First-principles data

At the DFT (r2SCAN) level, Ni<sub>5</sub>Ge (space group #65) shows a Fermi-level DOS projected onto Ni 3d orbitals (per eV per Ni atom) of 0.89, a Fermi-level DOS projected onto Ge 4s orbitals (per eV per Ge atom) of 0.076 and a Fermi-level DOS projected onto Ge 4p orbitals (per eV per Ge atom) of 0.19.
At the DFT (r2SCAN) level, TiTaNb<sub>2</sub> (space group #216) (remark: metallic, and in good metals electrons carry most of the heat) shows a K/μ of 5.22, a longitudinal acoustic velocity of 4.48 km s⁻¹, a transverse speed of sound of 1.75 km s⁻¹, an average sound speed v<sub>avg</sub> of 1.98 km s⁻¹, a Debye temperature (Θ<sub>D</sub>) of 226 K and a minimum phonon thermal conductivity of 0.65 W/(m K).
At the r²SCAN+rVV10 with HSE06 band edges level, a native S interstitial in MgHg<sub>2</sub>S<sub>3</sub> (space group #44) (in the growth regime where the defect forms most readily) shows a formation energy E<sub>f</sub> of the defect with charge +4 for a Fermi level at the top of the valence band of 0.20 eV, a formation energy E<sub>f</sub> of the defect with charge +3 for a Fermi level at the top of the valence band of 0.07 eV, a formation energy E<sub>f</sub> of the defect with charge +2 for a Fermi level at the top of the valence band of 0.08 eV, a formation energy E<sub>f</sub> of the defect with charge +1 for a Fermi level at the top of the valence band of 0.76 eV and a formation energy E<sub>f</sub> of the defect with charge 0 for a Fermi level at the top of the valence band of 1.11 eV.
At the r²SCAN+rVV10 level, C<sub>8</sub>H<sub>12</sub>NNaO<sub>10</sub> (space group #2) shows a second-order elastic constant C<sub>24</sub> of -0.4 GPa, a second-order elastic constant C<sub>25</sub> of 0.3 GPa, a second-order elastic constant C<sub>26</sub> of -3.9 GPa, a second-order elastic constant C<sub>34</sub> of 5.3 GPa, a second-order elastic constant C<sub>35</sub> of -0.3 GPa and a second-order elastic constant C<sub>36</sub> of -0.9 GPa.
According to r²SCAN+rVV10, the fcc Ag(111)/orthorhombic YAlO<sub>3</sub>(110) interface, coincidence cell 3 has a shortest film–substrate distance of 2.36 angstrom and an interface dipole of 0.772 eV.
According to r²SCAN+rVV10, Ag2 Ga1 Sc1 Se4 (space group No. 82) has a d<sub>NN</sub>(Ga–Se) of 2.41 angstrom, a d<sub>NN</sub>(Sc–Se) of 2.57 angstrom and a d<sub>NN</sub>(Ag–Se) of 2.63 angstrom.
According to DFT (r2SCAN), a (10-12)-oriented surface of Lu<sub>2</sub>In (space group #194) has an E<sub>vac</sub> − E<sub>F</sub> of 3.63 eV.
At the DFT (r2SCAN) level, ScRhIr<sub>2</sub>B (space group #123) shows an average Bader charge of Sc of 1.73 e, an average Bader charge of Rh of -0.36 e, an average Bader charge of Ir of -0.71 e and an average Bader charge of B of 0.05 e.
According to r²SCAN + SOC, C<sub>7</sub>H<sub>4</sub>ONBr (space group #4) has a r2SCAN E<sub>g</sub> w/ SOC of 2.78 eV.
At the DFT (r2SCAN) level, Mg<sub>2</sub>Rh<sub>3</sub>Al<sub>5</sub> (space group #15) shows a Fermi-level DOS projected onto Rh 4d orbitals (per eV per Rh atom) of 0.46 and a Fermi-level DOS projected onto Al 3p orbitals (per eV per Al atom) of 0.31.
At the DFT (r2SCAN) level, a Mg atom occupying a Si lattice site in β-Si<sub>3</sub>N<sub>4</sub> shows a (1−/0) defect level above the top of the valence band of 0.28 eV and a (2−/1−) defect level above the top of the valence band of 0.91 eV.
According to r²SCAN+rVV10, CaZn<sub>3</sub>Sb<sub>3</sub> (space group #176) has a calculated band gap including spin-orbit coupling of 0.00 eV.
According to DFT (r2SCAN), Sr3ZnSb2O9 (space group P-3m1) has an enthalpy of formation of -2.32 eV atom⁻¹.
At the DFT (r2SCAN) level, a (10-11)-oriented surface of Sc<sub>4</sub>PtAg<sub>2</sub>In (space group #166) (outermost layer half a layer of In, subsurface Sc) shows a surface energy σ of 1.38 J/m^2.
According to DFT (r2SCAN), Cs2ZrCl8 (space group C2/m) has an electronic band gap at the r2SCAN level without SOC of 3.06 eV.
At the DFT (r2SCAN) level, ordered Sc<sub>0.25</sub>Ga<sub>0.75</sub>N (space group #8) shows a second-order elastic constant C<sub>44</sub> of 70.1 GPa, a second-order elastic constant C<sub>55</sub> of 76.9 GPa, a second-order elastic constant C<sub>66</sub> of 75.5 GPa, a second-order elastic constant C<sub>15</sub> of 2.4 GPa, a second-order elastic constant C<sub>25</sub> of -6.9 GPa and a second-order elastic constant C<sub>35</sub> of -5.6 GPa.
At the r²SCAN+rVV10 with HSE06 band edges level, tetragonal Ba<sub>4</sub>Sb<sub>2</sub>O(001) on a tetragonal CaO<sub>2</sub>(001) substrate shows an E<sub>v</sub>(Ba<sub>4</sub>Sb<sub>2</sub>O) - E<sub>v</sub>(CaO<sub>2</sub>) of 3.41 eV.
At the r²SCAN+U+rVV10 level, Ca<sub>3</sub>Fe<sub>2</sub>O<sub>5</sub>Cl<sub>2</sub> (space group #139) shows a second-order elastic constant C<sub>11</sub> of 173 GPa, a second-order elastic constant C<sub>12</sub> of 120 GPa, a second-order elastic constant C<sub>13</sub> of 48.5 GPa, a second-order elastic constant C<sub>33</sub> of 85.0 GPa, a second-order elastic constant C<sub>44</sub> of 44.6 GPa and a second-order elastic constant C<sub>66</sub> of 85.9 GPa.
According to DFT (r2SCAN), Na2 P1 Se4 Tl1 (space group No. 121) (remark: doubtful) has a m<sub>h</sub>* (harmonic average over directions) of 1.610 m_e.
According to DFT (r2SCAN), NaCuPS<sub>4</sub> (space group #140) has an unsigned quadrupole coupling constant (QCC) of Cu of 9.41 MHz, a frequency of the uppermost Cu NQR line of 4.84 MHz, a principal component of the electric field gradient at the phosphorus site of -0.66 ×10²¹ V/m², an asymmetry parameter of the electric field gradient at P of 0.00, a principal component of the electric field gradient at the sulfur site of 16.5 ×10²¹ V/m² and an asymmetry parameter of the electric field gradient at S of 0.60.
According to DFT (r2SCAN), Mg(OH)F (space group #62) has a ΔE<sub>hull</sub> of 0.0 meV atom⁻¹, an E<sub>coh</sub> per atom of 4.56 eV atom⁻¹ and a crystallographic density D<sub>x</sub> of 2.79 g cm⁻³. Experimentally, Mg(OH)F (phase not stated) has a density of 2.743 g/cm³ (X-ray density, X-ray cell volume).
According to hybrid DFT (HSE06), Na<sub>4</sub>MgU<sub>3</sub>N<sub>8</sub> (space group #166) has a calculated E<sub>gap</sub> of 2.68 eV.
At the MACE-MPA-0 (machine-learned potential) level, InAlPAs (space group #8) shows an enthalpy of formation of -0.37 eV atom⁻¹.
According to DFT (r2SCAN), Co6NiGe2Si2 (space group P3m1) has an average DOS within approximately ±0.4 eV of the Fermi level of 0.637 states/eV per atom, a degree of spin polarisation around E<sub>F</sub> of -32.69 % and a max. atomic spin moment m<sub>s</sub> of 1.925 μB.
According to DFT (r2SCAN), Li<sub>2</sub>Cd<sub>2</sub>TeO<sub>6</sub> (space group #12) has an electron effective mass m<sub>e</sub>* along the b direction of 0.34 m_e, an electron effective mass at 7° from the a axis of 0.36 m_e and an electron effective mass at 7° from the normal to the ab plane of 0.51 m_e.
At the r²SCANh level, Ac<sub>2</sub>SiI<sub>2</sub> (space group #164) shows a calculated lowest direct bandgap of 0.946 eV.
According to DFT (r2SCAN), Y<sub>12</sub>Co<sub>6</sub>Sn (space group #204) has an average volume per atom of 24.2 Å³/atom.
According to DFT (r2SCAN), RbInMo<sub>2</sub>O<sub>8</sub> (space group #164) has an unsigned quadrupole coupling constant (QCC) of In of 39.8 MHz, a frequency of the uppermost In NQR line of 6.63 MHz, a principal component of the electric field gradient at the molybdenum site of 1.64 ×10²¹ V/m², an asymmetry parameter of the electric field gradient at Mo of 0.00, an unsigned quadrupole coupling constant (QCC) of Mo of 0.874 MHz and a frequency of the uppermost Mo NQR line of 0.262 MHz.
According to DFT (r2SCAN), Sc<sub>3</sub>GeTe<sub>2</sub> (space group #15) has a Bader volume averaged over Sc sites of 12.2 Å³, a Bader volume averaged over Ge sites of 33.2 Å³ and a Bader volume averaged over Te sites of 37.2 Å³.
According to DFT (r2SCAN), La<sub>2</sub>GaGe (space group #38) has an average Bader charge of La of 1.26 e, an average Bader charge of Ga of -1.05 e and an average Bader charge of Ge of -1.47 e.
At the r²SCAN+rVV10 level, melt-quenched amorphous SiBAlON (25.9 at.% Si, 8.9 at.% B, 2.2 at.% Al, 52.3 at.% O and 10.7 at.% N) (remark: a learned potential made the glass; the cells have voids) shows a longitudinal sound velocity v<sub>l</sub> of 6.47 km s⁻¹ and a S-wave velocity of 3.78 km s⁻¹.
According to DFT (r2SCAN), Ba<sub>2</sub>GaGe (space group #11) has a second-order elastic constant C<sub>11</sub> of 44.0 GPa, a second-order elastic constant C<sub>12</sub> of 13.0 GPa, a second-order elastic constant C<sub>13</sub> of 19.7 GPa, a second-order elastic constant C<sub>22</sub> of 64.0 GPa, a second-order elastic constant C<sub>23</sub> of 15.8 GPa and a second-order elastic constant C<sub>33</sub> of 59.2 GPa.